First-principles data

r2SCAN predicts that monoclinic CrCm₂O₆ (C2/c) has a net magnetic moment of 0.00 μB per formula unit.
r2SCAN+U predicts that BaCuCm2O5 (P4/mbm) has a net magnetic moment of 0.00 μB per formula unit.
r2SCAN gives tetragonal GdCm(PO₄)₂ (I4̄m2) a net magnetic moment of 0.00 μB per formula unit.